The (010) surface of Y2Ni3 (space group Cmce) was studied in the study of adsorption in HSE06 (starting from r2SCAN's structures), where its adsorption energy of H by HSE06 equals -0.80 eV, its adsorption energy of CO by HSE06 equals -2.501 eV and its adsorption energy of H less that of CO by HSE06 equals 1.70 eV. Within the study of adsorption in HSE06 (starting from r2SCAN+rVV10's structures), the (10-11) surface of CaZn2P2 (space group P-3m1) (slab: large) (remark: at this coverage) is found to have an adsorption energy of H by HSE06 of 1.45 eV.